DFT results

According to PBEsol, MgHg2Te3 (I-4m2) (remark: doubtful: the gap is so narrow that the bands may be crossed or inverted) has a calculated smallest direct gap of 0.124 eV. At the r2SCAN level, LaRh6Ge3As (P-6m2) shows a volume-normalised absorption cross-section of a small spherical particle in water over 400–700 nm of 13 μm²/μm³ and a volume-normalised absorption cross-section of a small spherical particle in water over 700–1350 nm of 4.3 μm²/μm³. At the r2SCAN level, Ba5Ge2Si (I4/mcm) shows a lightness (L*) of 73, an a* value of -4, a b* of 9 and a chroma in the CIE L*a*b* colour space of 10. At the r2SCAN+U level, Ca2MnTa2O8 (C2/c) shows a maximum phonon frequency of 816 1/cm, a highest long-wavelength LO phonon frequency ω_LO of 816 1/cm, an average phonon wavenumber of 345 1/cm, a T_D derived from the average phonon frequency of 662 K, a maximum phonon gap width Δω_max of 0 1/cm and a zero-point energy of 64.2 meV atom⁻¹. According to r2SCAN with HSE06 band edges, As on the Se site (AsSe) in TmAgSe2 (P212121) (site 4a at 0.23 0.58 0.73, in the growth that favours it most) has a formation energy (E_F = E_g/2) of 1.20 eV. According to r2SCAN, Ba3MgTaNbO9 (P3m1) has a max. EO coefficient r_ij of 2.84 pm/V, a max. electro-optic FOM (n³r) of 25.9 pm/V and a max. EO figure of merit n³r/ε_r (ε_r parallel to the field) of 0.77 pm/V. According to r2SCAN, VRh2Pt6 (C2/m) has a volume of 14.7 Å³ per atom. At the r2SCANh level, cubic PbTiO3 (Pm-3m) shows a calculated minimum direct energy gap of 2.60 eV, a calculated density of 8.33 g/cm³ and a formation energy with respect to competing phases of 32 meV atom⁻¹. Experimentally, PbTiO3 (macedonite, tetragonal, P4mm) has a density of 7.82 g/cm³ (natural mineral). According to r2SCAN, YbIn (Pm-3m) has a calculated band-gap energy (incl. SOC) of 0.00 eV. At the r2SCAN+rVV10 level, columbite-type CaNb2O6(010) deposited on K2NiF4-type Ba2ZrS4(001) shows a separation work of 0.97 J/m2, a minimum atom–atom distance between film and substrate of 2.57 Å and an interface dipole potential of 1.41 eV. At the PBEsol level, Ca15PbHfO3(SeO3)15 (P1) shows a net magnetization of 0.00 μB/atom. At the r2SCAN+U level, Ni2O(SO4) (C2/m) shows an average on-site force constant of Ni of 213 N/m, an average on-site force constant of S of 1207 N/m and an average on-site force constant of O of 343 N/m. According to r2SCAN, Hf2VAl (P4/mmm) has a reflectance at a wavelength of 450 nm of 55 %, a reflectance at a wavelength of 550 nm of 52 %, a reflectance at a wavelength of 633 nm of 51 % and a reflectance at a wavelength of 650 nm of 51 %. At the r2SCAN+U level, Zn2FeTeO6 (P1) shows a hole effective mass along a direction 3° from [110] of 8.8 m_e. At the r2SCAN+rVV10 level, C6H5N3O3 (P21/c) shows a splitting of the top two valence bands of 0.00 eV. According to r2SCAN+rVV10, diindium triselenide (R-3c) has a root-mean-square displacement of In along one axis at 0 K of 0.043 Å and a root-mean-square displacement of Se along one axis at 0 K of 0.043 Å. At the r2SCAN+rVV10 level, MgGa2SiAs4 (I-42m) shows a calculated density of 4.46 g/cm³, a formation energy with respect to competing phases of 15 meV atom⁻¹ and a cohesion energy of 3.53 eV/atom. According to r2SCAN+U shifted to the HSE06 gap, MgFeAs2O7 (P21/c) has a calculated E_onset − E_g of 1.86 eV, a threshold energy for direct absorption of 10 per micrometer of 5.44 eV, a coefficient of direct absorption for 589 nm light of 0.00 per μm and an ideal solar conversion efficiency of a 0.5 micron thick PV cell without phonon-assisted absorption of 0.4 %. According to PBEsol+DMFT, FeCoNi5 (R3m) has a maximum long-time d-shell magnetic moment in the paramagnetic phase of 1.983 Bohr magnetons and a largest equal-time local magnetic moment of any d shell of 2.470 Bohr magnetons. At the r2SCAN+rVV10 level, a (100)-oriented surface of Pb2TiO4 (P42/mbc) shows a surface formation energy of 0.58 J/m2. At the r2SCAN level, In2GeS4 (Pnma) (at 300 K) shows a third-order anharmonic force in classically sampled thermal configurations as a percent of the harmonic force of 18, a 100 × τ_4ph⁻¹/τ_total⁻¹ for heat-carrying modes of 6 and an off-diagonal contribution to lattice thermal conductivity in percent of 8. According to r2SCAN+U+rVV10, MnPdO4 (C2/m) has a shear modulus G of 50.3 GPa, a Young's modulus of 124 GPa, a Poisson ratio (ν) of 0.23, a calculated density of 5.74 g/cm³, a bulk modulus −V(∂P/∂V) of 44.2 GPa and an elastic anisotropy index Aᵁ of 10. At the r2SCAN level, YRh2IrC (P4/mmm) shows a reflectance at a wavelength of 450 nm of 51 %, a reflectance at a wavelength of 550 nm of 53 %, a reflectance at a wavelength of 633 nm of 54 % and a reflectance at a wavelength of 650 nm of 53 %. At the PBEsol level, CuAgZnSiSTe3 (P1) (+1.6% biaxial strain in the (001) plane) shows a lowest zone-centre optic mode frequency (negative when imaginary) of 41.63 1/cm.